First-principles data

Calculations on C2H6ISb in Pbca, #61 with r²SCAN+D3(BJ)-ATM yield a heat of formation of -0.20 eV per atom.
Calculations on AsCa4Ge in P4/mmm, #123 with GGA-PBEsol yield a heat of formation of -0.80 eV per atom.
Calculations on Ba3Gd2P4S16 in Pbcn with vdW-DF2 yield a heat of formation of -1.28 eV per atom.
Calculations on CsF9Pu3 in Amm2, #38 with r²SCAN yield a heat of formation of -3.77 eV per atom.
Calculations on AuGa2PtSr in P4/nmm, #129 with r²SCAN yield a heat of formation of -0.80 eV per atom.
Calculations on CuNi in Pmmn, #59 with r²SCAN yield a heat of formation of 0.06 eV per atom.
Calculations on Ge3LiTe4 in Pm-3m, #221 with r²SCAN+rVV10 yield a heat of formation of -0.20 eV per atom.
With r²SCANh, we obtain for calcite-type gallium borate in R-3c, #167 a heat of formation of -2.37 eV per atom.
With r²SCAN, we obtain for F8KPaRb2 in I-4m2, #119 a heat of formation of -3.65 eV per atom.
Calculations on Ge7Si25 in P1, #1 with r²SCAN yield a heat of formation of 0.01 eV per atom.
Calculations on Nb2SbTi in P42/mmc, #131 with HSE yield a heat of formation of -0.41 eV per atom.
Calculations on BiFeMg30O32 in P4/mmm, #123 with r²SCAN+U yield a heat of formation of -2.85 eV per atom.
With r²SCAN+rVV10, we obtain for CsRbSe3Te in C2/m, #12 a heat of formation of -0.82 eV per atom.
Calculations on C2Ga2NbZr3 in P3m1, #156 with r²SCAN yield a heat of formation of -0.77 eV per atom.
Calculations on Ba2CaAu2 in P4/mbm with r²SCAN yield a heat of formation of -0.66 eV per atom.
With r²SCAN+rVV10, we obtain for Cl4NaPd in P21/c, #14 a heat of formation of -1.13 eV per atom.